DFT results

* L10 FeNi [P4/mmm]: DFT (PBE) volume of the conventional unit cell (Z = 1) 22.57 Å³, volume per atom 11.29 Å³
* Ru3Ni3GeSi2 [P-62m]: DFT (r2SCAN) unit-cell volume 109.3 Å³, number of atoms in the cell 9
* BeZnS2 [P-4m2]: PET-OMAD-S (machine-learned potential) cell volume (4 atoms) 66.29 Å³
* Ba2CoAgN [P4/mmm]: DFT (r2SCAN) cell volume V (Z = 1) 121.0 Å³, volume per atom 24.20 Å³
* α-PbO2-type tin dioxide [Pbcn]: DFT (r2SCAN) cell volume 142.4 Å³, number of atoms in the cell 12
* Fe2AsI [P4mm]: rev-vdW-DF2 volume of the unit cell (4 atoms) 78.97 Å³
* Cd2HgZn2S5 [Cm]: Stillinger-Weber (force field) volume of the conventional unit cell 455.3 Å³, number of formula units Z 2
* LiCo2P3O10 [P21/m]: r²SCAN+U conventional cell volume 347.8 Å³, number of atoms in the cell 32
* Ca2Ni3RuSi4 [P-4m2]: DFT (r2SCAN) cell volume V (10 atoms) 152.9 Å³, volume per atom 15.29 Å³
* AgCuCdSnSe4 [I-4]: hybrid DFT (HSE06) unit-cell volume (16 atoms) 424.0 Å³
* Mg2SnSiAs4 [I-4]: DFT (PBEsol) unit cell volume 406.5 Å³, number of formula units Z 2
* CsSnTlCl6 [P312]: DFT (r2SCAN) conventional cell volume (9 atoms) 338.7 Å³, volume per atom 37.63 Å³
* Y3Ni8In [R3m]: DFT (r2SCAN) volume of the conventional unit cell (hexagonal axes, 36 atoms) 528.1 Å³
* ordered Ba0.5Sr0.5ZrO3 [Imm2]: DFT (PBE) unit cell volume 293.1 Å³, number of atoms in the cell 20
* Cs2MgGe3Se8 [P212121]: AM05 cell volume 1919 Å³, number of atoms in the cell 56
* MnBSn [P21/m]: PET-OMat-S (machine-learned potential) cell volume V 81.63 Å³, number of atoms in the cell 6
* silver hexafluorotantalate [P42/mcm]: mBEEF unit-cell volume (Z = 2) 246.4 Å³
* HfPtS2Se2 [P2/m]: MACE-MPA-0+D3(BJ) (machine-learned potential) volume of the unit cell 129.3 Å³, number of formula units Z 1
* PbGeS3 [Cc]: DFT (r2SCAN) unit-cell volume 555.4 Å³, number of atoms in the cell 20, volume per atom 27.77 Å³
* Sr2Fe2OSe2F2 [I4/mmm]: DFT (PBEsol) conventional cell volume (Z = 2) 298.7 Å³
* CaSnO2S [P4/mmm]: DFT (PBEsol) volume of the unit cell 82.44 Å³, number of atoms in the cell 5, volume per atom 16.49 Å³
* ordered Cd0.75Zn0.25Te [P-43m]: r²SCAN+rVV10 unit-cell volume (8 atoms) 263.0 Å³
* Ga2Al2NP3 [Cm]: DFT (PBEsol) volume of the unit cell (Z = 2) 278.3 Å³, volume per atom 17.40 Å³
* W3Re [Pm-3n]: revPBE unit cell volume (8 atoms) 129.6 Å³
* V6SiAs [Pm-3]: DFT (r2SCAN) conventional cell volume 103.4 Å³, number of formula units Z 1
* SrTiN2 [R-3m]: DFT (r2SCAN) volume of the conventional unit cell (hexagonal axes) 153.7 Å³, number of formula units Z 3
* ThCoGa [P4/nmm]: DFT (r2SCAN) unit cell volume 122.2 Å³, number of formula units Z 2
* huanzalaite (magnesium tungstate): hybrid DFT (HSE06) cell volume (12 atoms) 131.2 Å³
* In6Ga [P21/c]: DFT (r2SCAN) volume of the conventional unit cell 721.6 Å³, number of formula units Z 4, volume per atom 25.77 Å³
* GaIn4As2Sb3 [Cm]: DFT (PBEsol) conventional cell volume 617.6 Å³, number of formula units Z 2
* Sn5VO3 [P21]: DFT (r2SCAN) cell volume 429.8 Å³, number of atoms in the cell 18, volume per atom 23.88 Å³
* ZrTa6B14 [P6/m]: DFT (r2SCAN) conventional cell volume (Z = 1) 194.5 Å³